DFT results

Within r²SCAN, a ZrGe$_2$ contact on InGaAs$_2$(110) is found to have a specific interfacial energy of 0.62 J/m^2.
Ta2B on c-BN(001) was studied in r²SCAN, where its specific interfacial energy equals 3.41 J/m^2.
Within r²SCAN, an YCu$_5$ contact on CdZnTe$_2$(001) is found to have a specific interfacial energy of -0.17 J/m^2.
a Cu contact on AlGaN$_2$(000$\bar{1}$) was studied in r²SCAN, where its specific interfacial energy equals 2.35 J/m^2.
a NiGe contact on CdZnTe$_2$(110) was studied in r²SCAN, where its specific interfacial energy equals 1.11 J/m^2.
Within r²SCAN, a WB contact on GaSb(001) is found to have a specific interfacial energy of 1.79 J/m^2.
Within r²SCAN, a Gd$_3$Si$_5$ contact on AlAs(001) is found to have a specific interfacial energy of -0.130 J/m^2.
Within r²SCAN, VPt2 on InAlAs2(110) is found to have a specific interfacial energy of 0.67 J/m^2.
Within r²SCAN, a TiNiGa contact on Ge(001) is found to have a specific interfacial energy of 0.90 J/m^2.
Within r²SCAN, Hf5Sn3 on InGaP2(001) is found to have a specific interfacial energy of -0.32 J/m^2.
Within r²SCAN, a V contact on InAs(110) is found to have a specific interfacial energy of 0.18 J/m^2.
Within r²SCAN, HfSi2 on Si(111), with segregated Ti is found to have a specific interfacial energy of 0.77 J/m^2.